Calculated properties

At the r2SCAN+rVV10 level, TaN(10-11) (P-6m2) grown on monoclinic As2Te3(100), fit 2 (remark: this method failed a lab check: work of separation) shows a work of separation W_sep of 2.53 J m⁻².

At the DFT (r2SCAN) level, CuAl2-type Ta2Ni(101) (space group No. 140) (non-spin-polarized) shows an E_surf of 3.0 J m⁻².

According to DFT (r2SCAN), Sc3HfRu4 (space group R-3m) has a plasma energy ħω_p of 6.42 eV, a root-mean-square Fermi velocity of 6.67 ×10⁵ m/s, a resistivity–mean free path product (ρλ) of 8.68 ×10⁻¹⁶ Ω m², a smallest intraband plasma frequency of 6.40 eV, a largest principal value of ωp of 6.42 eV and a ρλ product along the best axis of 8.65 ×10⁻¹⁶ Ω m².

At the r2SCAN+rVV10 level, monoclinic La2SiO5(10-1) grown on cubic SrZrO3(110) shows a work of separation W_sep of 1.83 J m⁻², a minimum atom–atom distance between film and substrate of 2.11 Å and a potential step due to the interface dipole of -0.24 eV.

At the DFT (r2SCAN) level, hexagonal SmCdGa (space group No. 189) shows an unscreened intraband plasma energy of 1.53 eV, a minimum unscreened plasma energy over polarizations of 1.09 eV, a ħω of the lowest plasmon of 12.24 eV, a percentage of solar radiation absorbed by an opaque slab of 43 %, a daylight transmittance of a 10 nm film of 16 % and a hyperbolic bandwidth of 0.00 eV.

According to MACE-MPA-0 (machine-learned potential), tetragonal EuSrTi2O6 (space group No. 121) has a V/N of 12 Å³/atom.

According to DFT (r2SCAN), cubic ZrIrCo4 (space group No. 216) (+1% uniaxial strain parallel to [001]) has a mean density of states in a window of roughly ±0.2 eV centred on EF of 0.831 states/eV per atom, a spin polarisation in the vicinity of the Fermi level of -44.46 %, a highest spin moment of any atom of 1.871 Bohr magnetons, an atomic orbital magnetic moment (most magnetic element) of 0.068 Bohr magnetons, a strain energy of 0.902 meV/atom and a uniaxial tensile stress (negative in compression) of 2.055 GPa.

At the DFT (r2SCAN) level, monoclinic AgHgVO4 (space group No. 5) (remark: signs depend on the cell's orientation) shows a second-order nonlinear coefficient d22 of -10.6 pm/V, a second-order nonlinear coefficient d23 of 7.31 pm/V, a second-order nonlinear coefficient d16 of 5.94 pm/V and a second-order nonlinear coefficient d14 of -0.98 pm/V.

According to DFT (r2SCAN), ScNi2Zn3 (space group P6/mmm) has an imaginary dielectric function ε2 (interband only) at 3 eV of 17 and an imaginary dielectric function ε2 (interband only) at 5 eV of 4.5.

At the DFT (r2SCAN) level, cubic Sc6Al2C (space group No. 225) shows an unscreened intraband plasma energy of 2.47 eV, a ħω of the lowest plasmon of 13.30 eV, a localized surface plasmon resonance quality factor −ε1/ε2 at 633 nm of 0.17, a percentage of solar radiation absorbed by an opaque slab of 49 %, a daylight transmittance of a 10 nm film of 32 % and a mean imaginary dielectric constant ε₂ due to interband transitions at wavelengths of 800 to 2500 nm of 27.

At the PET-MAD-S 1.6 (machine-learned potential) level, orthorhombic HfAuIn (space group No. 63) shows a V/N of 21 Å³/atom.

According to DFT (r2SCAN), cubic Sc11Ru4(110) (space group No. 225) has an E_surf of 1.6 J m⁻².

According to DFT-PBEsol, PtAu2 (space group P-3m1) has a mean density of states in a window of roughly ±0.4 eV centred on EF of 0.428 states/eV per atom and a highest Gamma-point phonon wavenumber of the calculated cell of 172.4 cm⁻¹.

At the mTASK level, CrF3 (space group R-3c) shows a highest spin moment of any atom of 3.060 Bohr magnetons. As measured, it has an ordered moment of 3 μB (rhombohedral VF3 type, for Cr, neutron diffraction).

According to DFT (r2SCAN), orthorhombic TiAuGa2 (space group No. 63) has a heat of formation of -0.3 eV per atom.

According to DFT (r2SCAN), La2PtO4 (space group Cmce) has a dE_g/dP of 3.2 meV/GPa, a calculated volumetric deformation potential of the energy gap of -0.44 eV, a calculated slope of the minimum direct gap vs. ln(V/V0) of -0.47 eV and a K of 137 GPa.

According to DFT (r2SCAN), orthorhombic Ba6Au5 (space group No. 71) has a shortest Ba–Au distance of 3.42 Å.

At the DFT (r2SCAN) level, tetragonal ScZr3Zn4 (space group No. 123) shows a heat of formation of -0.3 eV per atom.

At the DFT (r2SCAN) level, monoclinic Mn3As2(101) (space group No. 12) (outermost layer As, subsurface As and 2 Mn) shows a change in distance of the outermost As atoms from the slab midplane on relaxation of -0.09 Å.

According to DFT (r2SCAN), rhombohedral Sr3Gd4O9 (space group No. 146) (at a temperature of 300 K) has a cutoff frequency for 50% of the phonon heat transport in 100 nm grains of 50 cm⁻¹ and a cutoff frequency for 90% of the phonon heat transport in 100 nm grains of 172 cm⁻¹.

At the DFT (r2SCAN) level, hexagonal Sr3IrIn3Ge2 (space group No. 189) shows an unscreened intraband plasma energy of 3.06 eV, a minimum unscreened plasma energy over polarizations of 2.33 eV, a ħω of the lowest plasmon of 12.27 eV, a percentage of solar radiation absorbed by an opaque slab of 49 %, a daylight transmittance of a 10 nm film of 23 % and a hyperbolic bandwidth of 0.04 eV.

At the DFT (r2SCAN) level, orthorhombic ZnMnCrS4(011) (space group No. 74) (outermost layer Cr, subsurface Zn and, on the other side, outermost layer Zn, subsurface 3 S) shows a surface energy averaged over both terminations of 0.91 J m⁻² and an average tensile surface stress (τ11 + τ22)/2 of -0.3 N/m.

According to hybrid DFT (HSE06), monoclinic InSn3Se6 (space group No. 11) has a calculated E_gap with SO coupling of 0.00 eV.

At the hybrid DFT (HSE06) level, migration of the bromine interstitial in monoclinic Al2O3 (space group No. 12) (θ-phase, charge state -1) (remark: In r2SCAN a form with the displaced host atom further from the guest, or the host further rearranged, lies up to 0.5 eV below the lowest compact form) shows a migration barrier height along [0 1 0] of 1.32 eV.

At the r2SCAN+rVV10 level, tetragonal RbKH2Br4 (space group No. 97) shows an average Bader volume of Rb of 27.1 Å3, an average Bader volume of K of 22.4 Å3, an average Bader volume of H of 3.9 Å3 and an average Bader volume of Br of 41.7 Å3.

At the SOGGA level, cadmium incorporated on the indium sublattice in monoclinic CuIn2Bi2 (space group No. 15) (1/12 substitution) (remark: doubtful: it includes the strain energy of another functional's geometry) shows a ΔE_sub of 0.1 eV.

At the r2SCAN+U level, Mn4OF8 (space group Cc) shows a V/N of 14 Å³/atom.

At the hybrid DFT (HSE06) level, half-Heusler ErNiSb (space group No. 216) (+2% (110) biaxial strain, out-of-plane dimension fixed) shows a highest spin moment of any atom of 3.019 Bohr magnetons, a strain energy of 11.72 meV/atom and an average in-plane stress (tensile positive) of 4.319 GPa.

At the PBEsol+DMFT level, NiAs-type TiS shows a long-time d-shell moment in the paramagnet (maximum over sites) of 0.193 Bohr magnetons, a maximum short-time (τ = 0) d-shell moment of 1.623 Bohr magnetons and a quasi-particle mass in units of the bare band mass of 1.284.

According to DFT (r2SCAN), rhombohedral InAlO3 (space group No. 148) has a bulk modulus divided by modulus of rigidity of 2.15, a longitudinal acoustic velocity of 7.53 km s⁻¹, a S-wave velocity VS of 4.03 km s⁻¹, a mean sound velocity vm of 4.50 km s⁻¹, a θD of 612 K and a minimum phonon thermal conductivity of 1.8 W/m·K.

At the DFT (r2SCAN) level, orthorhombic TiV2Ir5 (space group No. 55) shows a magnitude of CQ(V) of 0.675 MHz and a max. NQR freq. (V) of 0.135 MHz.

According to r2SCAN with the coupling to phonons, trigonal La2Pd6Zn (space group No. 164) has a linear specific heat coefficient γel (r2SCAN, incl. any SOC correction) of 6.38 mJ/(mol K²).